Computed values

HfMnF6 (space group Fm-3m) / PET-OMat corrected by r2SCAN, by classical dynamics / average linear CTE (300–800 K): -3.0 10⁻⁶/K